Simulation summary

formula	space group	theory	remark	net magnetic moment [μB per formula unit]
tetragonal BaLa2AlO4N	I4/mcm, no. 140	r²SCAN+rVV10	-	0.00
Li6MnO4	P42/nmc	PBE+U	other calculations of this phase find no net moment	5.00
monoclinic ZnVO3	Cc, no. 9	r2SCAN	-	1.0
hexagonal ScMn6Ga2Sn4	P6/mmm, no. 191	r2SCAN	the magnetic order is undecided	20.82